{"formula": "tetragonal ZnBeTe2", "sg": "P-4m2", "xc": "HSE06", "formation energy per atom [eV/atom]": -0.53}
{"formula": "orthorhombic LiCN", "sg": "Pnma", "case": "+3.6% shear deformation between [001] and [010]", "xc": "PBEsol", "strain energy [meV per atom]": 0.182, "shearing stress [GPa]": 0.095}
{"formula": "rhombohedral CsCr(CO3)2", "sg": "R-3", "xc": "r2SCAN+U", "mass-specific isochoric heat capacity at 298 K [J/g·K]": 0.506}
{"formula": "orthorhombic MnSiO3", "sg": "Pbcn", "xc": "r2SCAN+U", "vibrational Helmholtz free energy at 50 K [meV per atom]": 84, "vibrational Helmholtz free energy at 100 K [meV per atom]": 82, "vibrational Helmholtz free energy at 200 K [meV per atom]": 74, "vibrational Helmholtz free energy at 298 K [meV per atom]": 60, "vibrational Helmholtz free energy at 600 K [meV per atom]": -18, "vibrational Helmholtz free energy at 1000 K [meV per atom]": -173}